Compound	Symmetry	System	Functional	Remark	Result	experiment
Ga3Al3TeSe2S3	P31m	-	HSE06+D3(BJ)	-	theoretical energy gap 1.80 eV	-
TaMo2S4	C2/m	-	PBEsol+DMFT	-	long-time d-shell moment in the paramagnet (maximum over sites) 0.106 μ_B; largest instantaneous d-shell magnetic moment 1.715 μ_B; QP mass enhancement 1.081	-
Y2Ag2Se3S	Cm	-	r²SCAN shifted to the HSE06 gap	-	theoretical absorption onset relative to the band gap 0.59 eV; direct optical absorption onset E_onset at 10 μm⁻¹ 3.03 eV; absorption coefficient at 589 nm from direct transitions 0.048 per μm; maximum theoretical PV efficiency for a 0.5-micrometer-thick absorber (direct absorption only) 10.5 %	-
Ti2IrCu	P4/mmm	-	r²SCAN	-	main component V_zz of the EFG tensor at Ti 2.83 ×10²¹ V/m²; Ti quadrupolar asymmetry parameter η_Q 0.76; magnitude of the Ti quadrupole coupling constant 16.9 MHz; highest pure quadrupole resonance frequency of titanium 3.39 MHz; main component V_zz of the EFG tensor at Cu -1.88 ×10²¹ V/m²; Cu quadrupolar asymmetry parameter η_Q 0.00	-
CsMg2Cu2As3	Pmmm	at 1.5 GPa	AM05	-	density of electronic states g(E) within roughly 0.2 eV on either side of the Fermi level 0.467 states/eV per atom	-
MgRuB2	Pnma	-	r²SCAN	-	real permittivity ε′ at 633 nm 2.6; ε_2 at 633 nm 15	-
BaMgAsF	P4/nmm	point defect O_{As}, optimal growth conditions for forming the defect	r²SCAN with HSE06 band edges	-	E_form at the VBM (q = +1) -0.09 eV; E_form at the VBM (q = 0) 1.93 eV; E_form at the VBM (q = -1) 4.31 eV	-
Zn3Ta14S24	P1	-	r²SCAN	-	average Bader volume of Zn 13.3 Å³; average Bader volume of Ta 13.4 Å³; average Bader volume of S 21.6 Å³	-
ScRhPtAl	F-43m	-	r²SCAN	-	aluminum 3p occupation number per atom 2.3; DOS-weighted average of E − E_F over occupied Al 3p states -3.94 eV	-
Nb3Ru5B2	P4/mbm	point defect V_{Ru}⁰ (4-fold site), 40 atoms per supercell, pure elements as reference	OFR2	doubtful: it includes the strain energy of another functional's geometry	defect formation energy 2.71 eV	-
Na3In3RuO8	R-3m	-	r²SCAN	-	d_NN(Ru–O) 2.03 Å; d_NN(In–O) 2.18 Å; d_NN(Na–O) 2.42 Å	-
Ca2RhH5	I4mm	-	r²SCAN	-	modulus of elasticity in shear 39.1 GPa; elastic modulus 94.1 GPa; Poisson coefficient 0.20; density ρ 3.35 g/cm^3; incompressibility K 53.1 GPa; universal anisotropic index 0.14	Ca2RhH5 (fluorite-type metal lattice, Fm-3m): density = 3.4 g/cm³
Pb6Se5Te	P-3m1	Bi substituting for Pb (site 1 of 3), 1 in 18	DFT-LDA	-	theoretical widest gap in the density of states around E_F 0.218 eV; theoretical highest occupied to lowest unoccupied eigenvalue gap 0.000 eV	-
CuBe2BS4	Pmn2_1	-	a fit to the RPA's screening (on r²SCAN's bands)	-	range-separation parameter 1.35 Å⁻¹	-
Mg2TiO4	Imma	-	B3PW91	-	theoretical energy gap 5.47 eV	-
PbGe4Si	P3m1	-	MACE-MPA-0 (machine-learned potential)	-	min. optical phonon freq. at Γ (imag. as negative) 42.39 cm⁻¹	-
Ti6Co5Zn	Immm	-	r²SCAN	-	Ti 3d PDOS at E_F (states/eV/Ti atom) 0.86; Co 3d PDOS at E_F (states/eV/Co atom) 0.20; Zn 3d PDOS at E_F (states/eV/Zn atom) 0.018	-
In4Ga2AsP3Sb2	P1	-	PET-OMAD-S (machine-learned potential)	-	formation enthalpy -0.17 eV/atom	-
C5H5BrN2	P2_1/c	-	r²SCAN + SOC	-	bandgap (r2SCAN, SOC included) 3.34 eV	-
Mg6IrPd5	Cmmm	-	r²SCAN	-	ω_p 5.44 eV; Fermi velocity v_F (rms) 7.60 ×10⁵ m/s; resistivity–mean free path product (ρλ) 14.3 ×10⁻¹⁶ Ω m²; smallest principal plasma frequency 4.99 eV; largest principal value of ω_p 5.74 eV; electrical resistivity times electron mean free path (ρ·λ) for transport along the best axis 13.1 ×10⁻¹⁶ Ω m²	-
Sc3O2S2	C2/m	-	r²SCAN	-	reflectance dip wavelength 560 nm; reflectance at the dip 8 %	-
VOF	Pnma	-	r²SCAN+U	-	Curie point T_c 32 K; mean-field critical temperature 65 K; Curie–Weiss temperature 65 K; energy width of the spin-wave spectrum 33 meV	VOF (rutile, P42/mnm): Curie-Weiss temperature = -10 K
MnNi2Pt	I-4m2	-	r²SCAN	-	Mn 3d PDOS at E_F (states/eV/Mn atom) 0.52; Ni 3d PDOS at E_F (states/eV/Ni atom) 1.36; Pt 5d PDOS at E_F (states/eV/Pt atom) 0.73	-
Cu7Al3	C2/m	-	r²SCAN	-	incompressibility 148 GPa	-